compound & functional & remark & result \\
\hline
V(110) coating on BaO(001) & r²SCAN+rVV10 & this method failed a lab check: a work of adhesion's change between two substrates & work of separation (WoS) 1.50 J m⁻²; adhesion energy W$_{ad}$ (capped at twice the metal's surface energy) 1.50 J m⁻²; equilibrium contact angle 119 degrees \\
LuIr$_{2}$(110) (Fd$\bar{3}$m) on an InP(110) (F$\bar{4}$3m) substrate & r²SCAN+rVV10 & this method failed a lab check: work of separation & work of interfacial separation 2.74 J m⁻² \\
ZnS(110) (F$\bar{4}$3m) on a ScAuSn(110) (F$\bar{4}$3m) substrate & r²SCAN+rVV10 & - & work of interfacial separation 1.03 J m⁻²; minimum atom–atom distance between film and substrate 2.48 Å; interfacial dipole energy 0.67 eV \\
GeTe(11$\bar{2}$0) (R3m) on a Ta$_{3}$N$_{5}$(001) (Cmcm) substrate & r²SCAN+rVV10 & - & work of interfacial separation 1.02 J m⁻²; minimum atom–atom distance between film and substrate 1.97 Å; interfacial dipole energy 1.55 eV \\
Zn(0001) (P6$_{3}$/mmc) on a ZrSe$_{2}$(0001) (P$\bar{3}$m1) substrate & r²SCAN+rVV10 & this method failed a lab check: work of separation & work of interfacial separation 0.57 J m⁻² \\
Y$_{3}$TaO$_{7}$(110) (C222$_{1}$) on a PbS(111) (Fm$\bar{3}$m) substrate & r²SCAN+rVV10 & - & work of interfacial separation 0.40 J m⁻²; minimum atom–atom distance between film and substrate 2.52 Å; interfacial dipole energy 0.30 eV \\
HfGe$_{2}$(021) (Cmcm) on a MgGeO$_{3}$(110) (C2/c) substrate & r²SCAN+rVV10 & this method failed a lab check: work of separation & work of interfacial separation 0.742 J m⁻² \\
InTe(100) (Fm$\bar{3}$m) on a BAsO$_{4}$(100) (I$\bar{4}$) substrate & r²SCAN+rVV10 & this method failed a lab check: work of separation & work of interfacial separation 0.232 J m⁻² \\
MgPSe$_{3}$(0001) (R$\bar{3}$) on an InGaZnO$_{4}$(11$\bar{2}$0) (R3m) substrate & r²SCAN+rVV10 & - & work of interfacial separation 0.331 J m⁻²; minimum atom–atom distance between film and substrate 2.99 Å; interfacial dipole energy -0.307 eV \\
Fm-3m Ag(111) on Pnma TiSi(110) & r²SCAN+rVV10 & - & work of interfacial separation 2.06 J m⁻²; minimum atom–atom distance between film and substrate 2.55 Å; work function of Ag minus that of TiSi 0.322 eV \\
Pa(110) (I4/mmm) on a LiO(0001) (P6$_{3}$/mmc) substrate & r²SCAN+rVV10 & this method failed a lab check: work of separation & work of interfacial separation 13.61 J m⁻² \\
TiN(001) coating on Sn-terminated Zr$_{2}$SnC(0001) & r²SCAN+rVV10 & - & work of separation (WoS) 1.87 J m⁻²; adhesion energy W$_{ad}$ (capped at twice the metal's surface energy) 1.87 J m⁻²; equilibrium contact angle 87 degrees; interfacial distance 2.92 Å \\
Ir(111) coating on Si-terminated RuSi(111) & r²SCAN+rVV10 & this method failed its lab check & work of separation (WoS) 4.23 J m⁻²; adhesion energy W$_{ad}$ (capped at twice the metal's surface energy) 4.23 J m⁻²; equilibrium contact angle 63 degrees \\
ZnF$_{2}$(100) (P4$_{2}$/mnm) on a Na$_{2}$HgO$_{2}$(001) (I4/mmm) substrate & r²SCAN+rVV10 & - & work of interfacial separation 0.241 J m⁻²; minimum atom–atom distance between film and substrate 2.46 Å; interfacial dipole energy 0.834 eV \\
Ca$_{2}$AsI(10$\bar{1}$4) (R$\bar{3}$m) on a MgF$_{2}$(100) (P4$_{2}$/mnm) substrate & r²SCAN+rVV10 & - & work of interfacial separation 0.86 J m⁻²; minimum atom–atom distance between film and substrate 2.28 Å; interfacial dipole energy -0.98 eV \\
P6/mmm NbB2(0001) on Fd-3m LaRh2(111) & r²SCAN+rVV10 & - & work of interfacial separation 4.30 J m⁻²; minimum atom–atom distance between film and substrate 2.24 Å; work function of NbB$_{2}$ minus that of LaRh$_{2}$ 3.36 eV \\